Task: estimate the r2SCAN result for MgNbNi2 [P4/mmm].
Answer: partial DOS of Nb 4d states at EF per eV and Nb atom 0.92 and partial DOS of Ni 3d states at EF per eV and Ni atom 0.55

Task: estimate the r2SCAN result for orthorhombic AuCuRhMg [Pmmm].
Answer: interband imaginary permittivity ε″ at 3 eV 12 and interband imaginary permittivity ε″ at 5 eV 5.6

Q: What does r2SCAN give for orthorhombic GaAu₃Ca₄ [Pmm2] (remark: metallic, and in good metals electrons carry most of the heat)?
A: The K/G is 2.67, the longitudinal acoustic velocity is 3.27 km/s, the transverse elastic wave velocity vt is 1.64 km/s, the average sound velocity is 1.84 km/s, the Debye temperature θD is 186 K and the κ_min is 0.42 W m⁻¹ K⁻¹.

Q: What does HSE06 give for cubic SnNiFe₂ [F-43m]?
A: The enthalpy of formation is -0.09 eV atom⁻¹.

Q: What does r2SCAN give for Mn2Pd7Sn3 [I4/mmm]?
A: The enthalpy of formation is -0.51 eV atom⁻¹.

Q: What does r2SCAN give for K3RuO4F [I4/mcm]?
A: The n-type DOS effective mass is 19 mₑ, the 300 K effective density of conduction-band states NC is 2.1e+21 cm^-3, the energy offset of the next same-spin conduction band is 0.07 eV, the effective mass (holes) is 48 mₑ, the mdh* is 29 mₑ and the effective valence band density of states (300 K) is 4e+21 cm^-3.

Task: estimate the r²SCAN+U result for Bi8Fe5Cr3O24 [P1].
Answer: incompressibility 117 GPa

Task: estimate the r2SCAN result for Na3LiTi2Si4O14·2H2O [C2/c].
Answer: average volume per atom 10.6 Å3/atom